Calculated properties

formula & space group & method & result \\
\hline
Hf₂CuSb₃ & P-4m2 & r²SCAN & volume of the unit cell 130.3 Å³; number of atoms in the cell 6; volume per atom 21.71 Å³ \\
CaScAl₃O₇ & P-1 & HSE06 & volume of the unit cell 323.0 Å³; number of atoms in the cell 24; volume per atom 13.46 Å³ \\
B₃P₂As & Imm2 & PET-OMat-S+D3(BJ) (machine-learned potential) & volume of the unit cell (Z = 2) 145.1 Å³ \\
CaSn(SO4)3 & R3 & r2SCANh & volume of the unit cell (hexagonal axes, 102 atoms) 1491 Å³; volume per atom 14.62 Å³ \\
ordered Ge₀.₇₅Si₀.₂₅ & P6₃mc & r²SCAN & volume of the unit cell 176.3 Å³; number of atoms in the cell 8 \\
barium copper sulfur fluoride & P4/nmm & r²SCAN & volume of the unit cell (8 atoms) 151.9 Å³ \\
Li3BaCuSe3 & R3m & r2SCAN+rVV10 & volume of the unit cell (hexagonal axes, 24 atoms) 510.7 Å³ \\
beta-TaON & P21/c & rev-vdW-DF2 & volume of the unit cell 128.8 Å³; number of formula units Z 4 \\